DFT results

MACE-MPA-0 (machine-learned potential) gives Cd7SnS4Se4 (Cmmm, No. 65) a volume of the conventional unit cell of 726.9 Å³ and a number of atoms in the cell of 32.
PET-MAD-S 1.6 (machine-learned potential) gives Ag2CuSn (P2_1/m, No. 11) a volume of the conventional unit cell of 138.5 Å³ and a number of formula units Z of 2.
r2SCAN+rVV10 predicts that Mg2Cd8Sb3As17 (C2) has a volume of the conventional unit cell (60 atoms) of 1534 Å³.
HSE06 hybrid DFT gives V6CSb (R-3, No. 148) a volume of the conventional unit cell (hexagonal axes) of 311.2 Å³ and a number of formula units Z of 3.